First-principles data

Task: estimate the DFT-HSE06 result for KZn3(CO3)4 (R32).
Answer: calculated gap of one spin 6.58 eV

Q: What does DFT-HSE06 give for Rb3Mn4F12 (No. 229)?
A: The calculated gap of one spin is 9.05 eV.

Q: What does DFT-HSE06 give for double perovskite Sr2FeIrO6 (No. 12)?
A: The calculated gap of one spin is 4.02 eV.

Q: What does DFT-HSE06 give for CaY3Mn4O12 (No. 6)?
A: The calculated gap of one spin is 4.93 eV.

Q: What does DFT-HSE06 give for NiMn2Se4 (No. 227)?
A: The calculated gap of one spin is 1.59 eV.

Task: estimate the DFT-HSE06 result for Ba2CuN2 (No. 139).
Answer: calculated gap of one spin 1.61 eV

Task: estimate the DFT-HSE06 result for YCu6O8 (No. 225).
Answer: calculated gap of one spin 2.53 eV

Q: What does DFT-HSE06 give for Pa4PuO10 (No. 166)?
A: The calculated gap of one spin is 5.67 eV.